Compound & Space group & Theory & Remark & Result \\
\hline
RaSeS & Fmmm & r2SCAN+rVV10 & - & net moment per formula unit 0.00 μB \\
tetragonal CaCo$_2$Sb$_2$ & I4/mmm, no. 139 & HSE06 & - & net moment 3.16 μB per formula unit \\
CoInFeO4 & Imma & r²SCAN & another spin order may be lower & total spin moment per formula unit 1.99 μB \\
rhombohedral Hf$_2$VS$_6$ & R$\bar{3}$, no. 148 & HISS & doubtful: the run may have ended in a false, metastable or unconverged electronic or spin state; another spin order may be lower & magnetic moment 1.24 μB per formula unit \\
Y2Ir12Si7 & P-6 & r²SCAN & - & total magnetic moment 0.00 μB/formula unit \\
monoclinic ScNdCs2S4 & P2/c, #13 & r2SCAN+rVV10 & 4f moments left out & net moment 0.00 μB per formula unit \\
hexagonal Y$_3$AlN$_2$ & P6$_3$/mmc, no. 194 & r²SCAN & - & total spin moment 0.00 μB per formula unit \\
orthorhombic Mn$_2$HgS$_2$Te & Imm2, no. 44 & HSE06 & not the ground state & net magnetic moment 10.00 μB per formula unit \\